DFT-PBE gives cubic Laves phase LaAl2 (Fd-3m) a volume of the unit cell of 540.3 Å³ and a number of atoms in the cell of 24. vdW-DF3-opt1 predicts that C (R-3m) has a unit cell volume (hexagonal axes, 12 atoms) of 106.4 Å³. DFT-PBEsol predicts that NiAs-type magnesium sulphide has a conventional cell volume (Z = 2) of 69.94 Å³ and a volume per atom of 17.49 Å³. PET-OMat-S (machine-learned potential) predicts that orthorhombic La2PdCu (Amm2) has a unit cell volume (Z = 2) of 205.3 Å³.